First-principles data

InTe [P63/mmc, #194] by r2SCAN, averaged at 300 K → ⟨mh*⟩ 0.24 m_0 [measured: InTe (tetragonal, I4/mcm): hole mass = 0.26 m_e]
Sr2BiSbO6 [R-3, #148] by r2SCAN, averaged at 300 K → ⟨mh*⟩ 1.18 m_0
sulvanite Cu3NbS4 [P-43m] by r2SCAN+rVV10, averaged at 300 K → ⟨mh*⟩ 0.95 m_0
LiZn2BO4 [I-42m] by r2SCAN, averaged at 300 K → ⟨mh*⟩ 2.33 m_0
LiZnPS4 [I-4, #82] by r2SCAN+rVV10, averaged at 300 K → ⟨mh*⟩ 1.11 m_0
LaCuOSe [P4/nmm, #129] by r2SCAN, averaged at 300 K → ⟨mh*⟩ 0.872 m_0 [measured: LaCuOSe (P4/nmm): hole mass = 1.6 m_e (1.7e+21 carriers per cm³, 298 K, Mg-doped, degenerate p-type, epitaxial film, free-carrier absorption)]
CsNaCdO2 [I-4m2, #119] by r2SCAN, averaged at 300 K → ⟨mh*⟩ 4.74 m_0
CsVBr3 [P63/mmc, #194] by r2SCAN+U+rVV10, averaged at 300 K → ⟨mh*⟩ 7.96 m_0
Sr3Sc2O5Te [P4/mmm] by r2SCAN+rVV10, averaged at 300 K → ⟨mh*⟩ 0.68 m_0